Ni3MnFe2O8 (nickel manganese iron oxide) (Cm) by DFT-r2SCAN → crystal density 5.53 g/cc, ΔE vs. competing phases 59 meV/atom, cohesive energy 5.05 eV/atom
WRhB (tungsten rhodium boride) (Cmcm), no spin by DFT-r2SCAN → crystal density 14.23 g/cc, cohesive energy 6.80 eV/atom, density of states at the Fermi energy 0.561 per eV per atom
Sr2AlPaO6 (strontium aluminum protactinium oxide) (I4/m) by DFT-r2SCAN → crystal density 6.60 g/cc, cohesive energy 6.53 eV/atom
TlNiCl3 (thallium nickel chloride) (P63/mmc) by r2SCAN+U → crystal density 5.08 g/cc, ΔE vs. competing phases -15 meV/atom